First-principles data

[DFT (r2SCAN)] Sr4CaMg (P4/mmm): main component V_zz of the EFG tensor at Ca = 0.21 ×10²¹ V/m², calcium electric field gradient (EFG) asymmetry parameter = 0.00, magnitude of C_Q(Ca) = 0.210 MHz, highest ν_NQR(Ca) = 0.045 MHz, main component V_zz of the EFG tensor at Mg = 0.18 ×10²¹ V/m², magnesium electric field gradient (EFG) asymmetry parameter = 0.00
[r2SCAN+rVV10] Hg3Ga2I2 (P2/m): main component V_zz of the EFG tensor at Ga = -12.6 ×10²¹ V/m², gallium electric field gradient (EFG) asymmetry parameter = 0.36, magnitude of C_Q(Ga) = 52.0 MHz, highest ν_NQR(Ga) = 26.5 MHz, main component V_zz of the EFG tensor at I = -27.8 ×10²¹ V/m², iodine electric field gradient (EFG) asymmetry parameter = 0.19
[DFT (r2SCAN)] Na2(OH)Cl (P21/m): main component V_zz of the EFG tensor at O = 13.7 ×10²¹ V/m², oxygen electric field gradient (EFG) asymmetry parameter = 0.00, magnitude of C_Q(O) = 8.48 MHz, highest ν_NQR(O) = 2.54 MHz, main component V_zz of the EFG tensor at H = 4.53 ×10²¹ V/m², hydrogen electric field gradient (EFG) asymmetry parameter = 0.00
[DFT (r2SCAN)] AlSnIrO6 (P-31c): main component V_zz of the EFG tensor at O = 8.43 ×10²¹ V/m², oxygen electric field gradient (EFG) asymmetry parameter = 0.77, magnitude of C_Q(O) = 5.22 MHz, highest ν_NQR(O) = 1.43 MHz
[DFT (r2SCAN)] Ca2Au4Al5 (Fmmm): main component V_zz of the EFG tensor at Ca = 2.82 ×10²¹ V/m², calcium electric field gradient (EFG) asymmetry parameter = 0.38, magnitude of C_Q(Ca) = 2.78 MHz, highest ν_NQR(Ca) = 0.587 MHz
[DFT (r2SCAN)] RaTaF7 (P21/m): main component V_zz of the EFG tensor at Ra = 8.19 ×10²¹ V/m², radium electric field gradient (EFG) asymmetry parameter = 0.79, main component V_zz of the EFG tensor at Ta = -8.04 ×10²¹ V/m², tantalum electric field gradient (EFG) asymmetry parameter = 0.28, magnitude of C_Q(Ta) = 616 MHz, highest ν_NQR(Ta) = 131 MHz
[r2SCAN+rVV10] GaSeBr (Pmn21): main component V_zz of the EFG tensor at Ga = -2.81 ×10²¹ V/m², gallium electric field gradient (EFG) asymmetry parameter = 0.59, magnitude of C_Q(Ga) = 11.6 MHz, highest ν_NQR(Ga) = 6.14 MHz, main component V_zz of the EFG tensor at Se = -16.3 ×10²¹ V/m², selenium electric field gradient (EFG) asymmetry parameter = 0.09
[r2SCAN+rVV10] Eu3CdO (Pm-3m): main component V_zz of the EFG tensor at Eu = -20.2 ×10²¹ V/m², europium electric field gradient (EFG) asymmetry parameter = 0.00, magnitude of C_Q(Eu) = 441 MHz, highest ν_NQR(Eu) = 132 MHz, main component V_zz of the EFG tensor at Cd = 0.00 ×10²¹ V/m², main component V_zz of the EFG tensor at O = 0.00 ×10²¹ V/m²
[r2SCAN+U] MgFeVMo3O14 (P21): main component V_zz of the EFG tensor at Mg = 0.23 ×10²¹ V/m², magnesium electric field gradient (EFG) asymmetry parameter = 0.60, magnitude of C_Q(Mg) = 1.12 MHz, highest ν_NQR(Mg) = 0.317 MHz, main component V_zz of the EFG tensor at Fe = -2.24 ×10²¹ V/m², iron electric field gradient (EFG) asymmetry parameter = 0.72
[DFT (r2SCAN)] Ca3Cu7Al2 (R-3m): main component V_zz of the EFG tensor at Al = -1.47 ×10²¹ V/m², aluminum electric field gradient (EFG) asymmetry parameter = 0.00, magnitude of C_Q(Al) = 5.21 MHz, highest ν_NQR(Al) = 1.56 MHz
[r2SCAN+rVV10] SrAg2PbCl8 (P-1): main component V_zz of the EFG tensor at Ag = 0.44 ×10²¹ V/m², silver electric field gradient (EFG) asymmetry parameter = 0.33, main component V_zz of the EFG tensor at Sr = -1.08 ×10²¹ V/m², strontium electric field gradient (EFG) asymmetry parameter = 0.24, magnitude of C_Q(Sr) = 7.95 MHz, highest ν_NQR(Sr) = 1.32 MHz
[DFT (r2SCAN)] YCrAl5 (P4/mmm): main component V_zz of the EFG tensor at Y = -3.25 ×10²¹ V/m², yttrium electric field gradient (EFG) asymmetry parameter = 0.00, main component V_zz of the EFG tensor at Cr = -1.32 ×10²¹ V/m², chromium electric field gradient (EFG) asymmetry parameter = 0.00, magnitude of C_Q(Cr) = 4.77 MHz, highest ν_NQR(Cr) = 2.39 MHz
[DFT (r2SCAN)] Gd3YO6 (R-3): main component V_zz of the EFG tensor at Gd = -16.5 ×10²¹ V/m², gadolinium electric field gradient (EFG) asymmetry parameter = 0.48, magnitude of C_Q(Gd) = 505 MHz, highest ν_NQR(Gd) = 262 MHz
[DFT (r2SCAN)] La4MgFe (Immm): main component V_zz of the EFG tensor at Mg = 0.10 ×10²¹ V/m², magnesium electric field gradient (EFG) asymmetry parameter = 0.40, magnitude of C_Q(Mg) = 0.492 MHz, highest ν_NQR(Mg) = 0.143 MHz, main component V_zz of the EFG tensor at Fe = 2.02 ×10²¹ V/m², iron electric field gradient (EFG) asymmetry parameter = 0.87
[DFT (r2SCAN)] Ti4Fe3Ni (Pmmm): main component V_zz of the EFG tensor at Ni = -0.41 ×10²¹ V/m², nickel electric field gradient (EFG) asymmetry parameter = 0.73, magnitude of C_Q(Ni) = 1.60 MHz, highest ν_NQR(Ni) = 0.871 MHz
[r2SCAN+U] CuFeTeO6 (P42nm): main component V_zz of the EFG tensor at Cu = 2.72 ×10²¹ V/m², copper electric field gradient (EFG) asymmetry parameter = 0.20, magnitude of C_Q(Cu) = 14.5 MHz, highest ν_NQR(Cu) = 7.30 MHz, main component V_zz of the EFG tensor at Fe = 1.90 ×10²¹ V/m², iron electric field gradient (EFG) asymmetry parameter = 0.83
[DFT (r2SCAN)] Ag3ZnF8 (Cm): main component V_zz of the EFG tensor at Zn = 3.56 ×10²¹ V/m², zinc electric field gradient (EFG) asymmetry parameter = 0.97, magnitude of C_Q(Zn) = 10.5 MHz, highest ν_NQR(Zn) = 2.79 MHz
[r2SCAN+rVV10] Cs2VAs2 (Ibam): main component V_zz of the EFG tensor at Cs = -5.93 ×10²¹ V/m², cesium electric field gradient (EFG) asymmetry parameter = 0.03, magnitude of C_Q(Cs) = 0.492 MHz, highest ν_NQR(Cs) = 0.105 MHz, main component V_zz of the EFG tensor at V = -2.73 ×10²¹ V/m², vanadium electric field gradient (EFG) asymmetry parameter = 0.21
[DFT (r2SCAN)] Ag4TeO5 (C2/c): main component V_zz of the EFG tensor at Te = -9.16 ×10²¹ V/m², tellurium electric field gradient (EFG) asymmetry parameter = 0.77
[r2SCAN+rVV10] NaGa2PaI8 (P2/m): main component V_zz of the EFG tensor at Na = -0.23 ×10²¹ V/m², sodium electric field gradient (EFG) asymmetry parameter = 0.73, magnitude of C_Q(Na) = 0.572 MHz, highest ν_NQR(Na) = 0.310 MHz, main component V_zz of the EFG tensor at Ga = 4.77 ×10²¹ V/m², gallium electric field gradient (EFG) asymmetry parameter = 0.25
[DFT (r2SCAN)] Nb2Ni3B2 (Cmmm): main component V_zz of the EFG tensor at Nb = -2.84 ×10²¹ V/m², niobium electric field gradient (EFG) asymmetry parameter = 0.62, magnitude of C_Q(Nb) = 22.0 MHz, highest ν_NQR(Nb) = 3.55 MHz, main component V_zz of the EFG tensor at B = 0.11 ×10²¹ V/m², boron electric field gradient (EFG) asymmetry parameter = 0.59
[DFT (r2SCAN)] PbMgCr2O8 (P-3m1): main component V_zz of the EFG tensor at Pb = -29.1 ×10²¹ V/m², lead electric field gradient (EFG) asymmetry parameter = 0.00, main component V_zz of the EFG tensor at Mg = -0.52 ×10²¹ V/m², magnesium electric field gradient (EFG) asymmetry parameter = 0.00, magnitude of C_Q(Mg) = 2.52 MHz, highest ν_NQR(Mg) = 0.755 MHz
[DFT (r2SCAN)] Th(SeO3)2 (Pna21): main component V_zz of the EFG tensor at Th = -21.9 ×10²¹ V/m², thorium electric field gradient (EFG) asymmetry parameter = 0.63, magnitude of C_Q(Th) = 1644 MHz, highest ν_NQR(Th) = 462 MHz
[DFT (r2SCAN)] YPt2ZnAl (I-4m2): main component V_zz of the EFG tensor at Al = -1.00 ×10²¹ V/m², aluminum electric field gradient (EFG) asymmetry parameter = 0.00, magnitude of C_Q(Al) = 3.53 MHz, highest ν_NQR(Al) = 1.06 MHz